DFT results

NaSbSe$_{2}$ (R$\bar{3}$m)
functional: r2SCAN+rVV10
unit cell volume (hexagonal axes): 304.3 Å³
number of atoms in the cell: 12

Sc$_{2}$NS (R3m)
functional: AM05
conventional cell volume (hexagonal axes, Z = 3): 168.7 Å³

CdCs$_{2}$F$_{4}$ (I4/mmm)
functional: r2SCAN
unit cell volume: 295.7 Å³
number of atoms in the cell: 14

W$_{3}$Ti (P4/nmm)
functional: r2SCAN
volume of the conventional unit cell (Z = 2): 128.7 Å³
volume per atom: 16.09 Å³

6R-calcium disilicide (R$\bar{3}$m)
functional: MACE-MPA-0 (machine-learned potential)
conventional cell volume (hexagonal axes, Z = 6): 389.6 Å³
volume per atom: 21.64 Å³

Hg$_{2}$Ag$_{3}$LiSi$_{2}$Se$_{8}$ (P1)
functional: PBEsol
unit cell volume: 396.1 Å³
number of atoms in the cell: 16
volume per atom: 24.76 Å³

Hf3NH4 (R-3m)
functional: PBEsol
unit cell volume (hexagonal axes): 220.8 Å³
number of formula units Z: 3

triclinic Al$_{11}$Mn$_{4}$
functional: PBEsol
unit cell volume: 205.5 Å³
number of formula units Z: 1

VCa$_{3}$N$_{3}$ (Cmcm)
functional: r2SCAN
unit cell volume (28 atoms): 443.0 Å³
volume per atom: 15.82 Å³

HfMnO$_{3}$ (R3c)
functional: PBE
remark: not the ground state
unit cell volume (hexagonal axes): 368.1 Å³
number of formula units Z: 6

NbZrN$_{2}$ (Pmma)
functional: r2SCAN
cell volume V: 90.64 Å³
number of atoms in the cell: 8
volume per atom: 11.33 Å³

InTaCo$_{2}$ (Fm$\bar{3}$m)
functional: r2SCAN
conventional cell volume (16 atoms): 229.6 Å³
volume per atom: 14.35 Å³

Ti$_{2}$CuTe$_{4}$ (C2/m)
functional: N12
unit cell volume: 311.9 Å³
number of formula units Z: 2

Al$_{2}$Rh (Fm$\bar{3}$m)
functional: rSCAN
cell volume: 197.9 Å³
number of atoms in the cell: 12

MgBa$_{2}$F$_{6}$ (P6$_{3}$mc)
functional: r2SCAN
volume of the unit cell (Z = 2): 261.2 Å³

Cu$_{3}$SbTe$_{4}$ (I$\bar{4}$2m)
functional: r2SCAN+rVV10
volume of the unit cell: 438.9 Å³
number of atoms in the cell: 16

ordered Cd$_{0.5}$Zn$_{0.5}$Se (R3m)
functional: LDA
volume of the unit cell (hexagonal axes): 291.1 Å³
number of atoms in the cell: 12

FeCo7 (P-6m2)
functional: r2SCAN
unit cell volume: 86.56 Å³
number of formula units Z: 1

ordered PtGe$_{0.5}$Si$_{0.5}$ (Pmn2$_{1}$)
functional: LDA
volume of the unit cell: 121.6 Å³
number of atoms in the cell: 8

InCo$_{2}$Y$_{6}$ (Immm)
functional: PBEsol
cell volume (Z = 4): 875.9 Å³
volume per atom: 24.33 Å³

MgSiSb$_{2}$ (P3m1)
functional: PET-OMat-S (machine-learned potential)
conventional cell volume: 126.5 Å³
number of formula units Z: 1
volume per atom: 31.63 Å³

Zn$_{2}$Si$_{2}$SbPAs$_{2}$ (C2)
functional: r2SCAN
unit cell volume: 354.2 Å³
number of atoms in the cell: 16
volume per atom: 22.14 Å³

AlInS$_{2}$ (C2/c)
functional: WC
volume of the conventional unit cell: 369.8 Å³
number of formula units Z: 4

B2 RuV
functional: SCAN
volume of the unit cell (2 atoms): 26.16 Å³

InKCs$_{2}$I$_{4}$ (P2/m)
functional: r2SCAN+rVV10
volume of the unit cell: 390.5 Å³
number of formula units Z: 1

MoPbS$_{2}$Se$_{2}$ (Cm)
functional: rev-vdW-DF2
volume of the unit cell (12 atoms): 273.9 Å³
volume per atom: 22.82 Å³

MgIr2S4 (Fd-3m)
functional: r2SCAN
cell volume (56 atoms): 1046 Å³
volume per atom: 18.68 Å³

rock-salt barium monosulfide (Fm$\bar{3}$m)
functional: revTPSS
cell volume V: 264.2 Å³
number of atoms in the cell: 8

Ga$_{2}$Ag$_{2}$SeTe$_{3}$ (Fmm2)
functional: PBEsol
unit cell volume: 768.3 Å³
number of atoms in the cell: 32

Sn$_{2}$AlSe$_{5}$F (C2/m)
functional: r2SCAN+rVV10
cell volume V: 3541 Å³
number of formula units Z: 16

V$_{2}$O$_{3}$F$_{3}$ (P1)
functional: r2SCAN+U
unit cell volume: 99.60 Å³
number of atoms in the cell: 8

Ti3WAl2 (P4/mmm)
functional: PET-OMat-S (machine-learned potential)
unit-cell volume: 97.65 Å³
number of atoms in the cell: 6
volume per atom: 16.27 Å³